First-principles data

Compound, Symmetry, System, Method, Remark, Result
RbLaSe2, R-3m, -, r2SCAN+rVV10 shifted to the HSE06 gap, -, refractive index for 589 nm light polarised normal to the c axis 2.41; index of refraction along c at a wavelength of 589 nm 2.25
Ag2CdGeTe2Se2, C2, -, r2SCAN+rVV10, -, ρ 5.91 g/cc; energy above the lowest-energy combination of other phases 33 meV per atom; E_coh 3.00 eV/atom
CsLaIn2Br6, R3, "neutral Cs self-interstitial (Cs_i), cell size N_atoms = 30", DFT (PBEsol), -, maximum host-atom displacement 0.866 Å
Ca2LaZn2Si2, R-3m, -, r2SCAN+rVV10, -, modulus of elasticity in shear 30.1 GPa; E-modulus 74.6 GPa; transverse contraction ratio 0.24; ρ 3.79 g/cc; B 44.3 GPa; elastic anisotropy index Aᵁ 2.5
LaHBr2, P63/mmc, -, r2SCAN and r2SCAN+rVV10, -, highest polar longitudinal optical phonon frequency 1124 cm⁻¹
Na2OsO4, P-62m, 189Os Mössbauer spectrum, DFT (r2SCAN), -, Os isomer shift relative to a ¹⁸⁹Ir source -1.41 mm/s
As2SiO5, Cmc21, -, DFT (PBEsol), -, lowest zone-center optical phonon frequency (negative if imaginary) 53.46 cm⁻¹; ε_∞ (isotropic average) 3.611; static refractive index n(0) averaged over directions 1.900
Ti3MoMn4, P4/mmm, -, DFT (r2SCAN), -, E_form -0.06 eV/atom
C16H24B2P2, P-1, -, r2SCAN+rVV10, -, effective hole mass along a direction 14 degrees from the crystallographic b axis 1.5 m_e; hole effective mass at 15° from [111] 2.5 m_e; hole effective mass at 17° from [10−1] 27 m_e
La2MnPt3Ga4, P-4m2, -, DFT (r2SCAN), -, lanthanum electric field gradient (V_zz) 7.78 ×10²¹ V/m²; EFG asymmetry (La) 0.32; magnitude of e²qQ/h at the La site 38.7 MHz; highest pure quadrupole resonance frequency of lanthanum 8.22 MHz; manganese electric field gradient (V_zz) 0.37 ×10²¹ V/m²; EFG asymmetry (Mn) 0.32
Co3TeO8, P1, -, r2SCAN+U, -, depth of the opposite-spin VBM below the overall VBM 0.37 eV; onset of opposite-spin states above the bottom of the conduction band 1.09 eV
BaPr2ZnO5, I4/mcm, T/K = 300, DFT (r2SCAN), -, heat-carrier mean free path (median) 17 nm; v_median of heat-carrying phonons 2.6 km s⁻¹; κ-weighted median phonon relaxation time 6.4 ps
Lu3Al5O12, Ia-3d, interstitial Lu, r2SCAN with HSE06 band edges, further charges may be stable, unpaired electron number in the q = +3 state 0.00; unpaired electron number in the q = +2 state 1; unpaired electron number in the q = +1 state 0.00
Nb12WO33, C2, -, DFT (r2SCAN), signs depend on the cell's orientation, electro-optical coefficient r22 -11.1 pm/V; electro-optical coefficient r61 -2.73 pm/V; electro-optical coefficient r32 -1.95 pm/V; electro-optical coefficient r12 -1.59 pm/V; electro-optical coefficient r43 -0.66 pm/V; electro-optical coefficient r41 0.58 pm/V
Ti4Co16CuNi3, P-43m, -, EAM (force field), -, polycrystalline shear modulus in the Voigt-Reuss-Hill approximation 62.73 GPa; isotropic Young's modulus in the Voigt–Reuss–Hill (VRH) scheme 165.9 GPa; highest phonon frequency at q = 0 for the cell used in the calculation 447.8 cm⁻¹; formation energy referenced to the F-43m phases of TiCo4Cu and TiCo4Ni -0.033 meV per atom; ν_VRH 0.323; v_L (polycrystal) 5.611 km s⁻¹
PtBe, Pm-3m, -, DFT (r2SCAN), -, interband part of Im ε(ω) at a photon energy of 3 eV 11; interband part of Im ε(ω) at a photon energy of 5 eV 8.2